DFT results

crystal, space group, system, functional, remark, result
Sn3Si5, Pmm2, -, DFT (r2SCAN), -, V/N 25 Å3/atom
diamond cubic Si, Fd-3m, "interstitial Al, in the growth that favours it most", r2SCAN with HSE06 band edges, further charges may be stable, midgap formation energy 2.79 eV
Tl2MnCr2Te6, No. 12, -, r2SCAN+rVV10, -, d_NN(Cr–Te) 2.74 Å; d_NN(Mn–Te) 2.75 Å; d_NN(Tl–Te) 3.29 Å
Li2ZnS2, No. 156, -, r2SCAN+rVV10, -, lowest optical phonon frequency at Γ 113 cm⁻¹; wavenumber of the highest vibrational mode at the Brillouin zone center with TO–LO splitting 496 cm⁻¹; average frequency of the IR-active modes 212 cm⁻¹